Formula, Space group, expt., Theory, Remark, Result
Ra2CmOsO6, "Fm-3m, #225", -, r²SCAN, -, E_above_hull 0.0 meV atom⁻¹; cohesive energy Ec 5.79 eV per atom; ρ_calc 10.42 g/cm^3; total magnetic moment 4 μB per formula unit; heat of formation with spin-orbit effects included -2.597 eV per atom
Er5O4(SeO3)2Cl3, "C2/m, #12", -, r²SCAN, 4f levels left out, E_above_hull 9 meV atom⁻¹; ρ_calc 6.70 g/cm^3
Ca3SbAs, "Pmmn, #59", -, r2SCAN+rVV10, -, E_above_hull 6 meV atom⁻¹; cohesive energy Ec 3.80 eV per atom; ρ_calc 3.55 g/cm^3; heat of formation with spin-orbit effects included -1.297 eV per atom
BH3Se, "Pmc21, #26", -, r2SCAN+rVV10, -, E_above_hull 9 meV atom⁻¹; cohesive energy Ec 3.29 eV per atom; ρ_calc 2.48 g/cm^3
Cs4SrSn3Br12, "Im-3m, #229", -, r2SCAN+rVV10, -, E_above_hull 28 meV atom⁻¹; cohesive energy Ec 3.23 eV per atom; ρ_calc 4.07 g/cm^3; heat of formation with spin-orbit effects included -1.559 eV per atom
LaFe2AmO6, "Pmn21, #31", -, r2SCAN+U, -, E_above_hull 12 meV atom⁻¹; ρ_calc 8.14 g/cm^3; heat of formation with spin-orbit effects included -2.707 eV per atom
C10H4ClMnO4S, P-1, -, r2SCAN+rVV10, -, E_above_hull 340 meV atom⁻¹; cohesive energy Ec 5.38 eV per atom; ρ_calc 1.92 g/cm^3
BaLaCuCoO5, "P4mm, #99", -, r2SCAN+U, -, E_above_hull 0.0 meV atom⁻¹; ρ_calc 6.57 g/cm^3
Ba2CuSi2O7, C2/c, -, r²SCAN, -, E_above_hull 34 meV atom⁻¹; cohesive energy Ec 5.90 eV per atom; ρ_calc 4.67 g/cm^3
K2Cu2PdBr6, "C2/m, #12", -, r2SCAN+rVV10, -, E_above_hull 34 meV atom⁻¹; cohesive energy Ec 3.07 eV per atom; ρ_calc 4.37 g/cm^3
lead(IV) oxide (PbO2), "I41/amd, #141", "PbO2 (P42/mnm): cohesive energy = 232 kcal/mol; PbO2 (plattnerite (tetragonal), P42/mnm): density = 9.4 g/cm³; PbO2 (rutile, P42/mnm): formation enthalpy = -277 kJ/mol (298 K)", r²SCAN, -, E_above_hull 76 meV atom⁻¹; cohesive energy Ec 3.72 eV per atom; ρ_calc 8.27 g/cm^3; heat of formation with spin-orbit effects included -0.803 eV per atom
CaWN3, C2/m, -, r²SCAN, -, E_above_hull 103 meV atom⁻¹; cohesive energy Ec 5.68 eV per atom; ρ_calc 6.10 g/cm^3; heat of formation with spin-orbit effects included -0.788 eV per atom